crystal; space group; system; theory; median free path (heat carriers) [nm]; median speed (heat carriers) [km/s]; median lifetime (heat carriers) [ps]
potassium triniobate; Cmcm, #63; T/K = 600; DFT (r2SCAN); 3.1; 2.5; 1.3
barium thioaluminate; I422, #97; T/K = 300; r2SCAN+rVV10; 16; 2.7; 6.3
hexagonal gadolinium oxysulfide; P-3m1, #164; T/K = 300; DFT (r2SCAN); 67; 2.7; 25
NiCaGe2O6; C2/c, #15; T/K = 600; r2SCAN+U; 11; 3.2; 3.4
ZrPdBa2O6; Fm-3m, #225; T/K = 300; DFT (r2SCAN); 51; 3.2; 12
Ho2CuS2O14Te2; P-1, #2; T/K = 300; DFT (r2SCAN); 21; 2.3; 7.7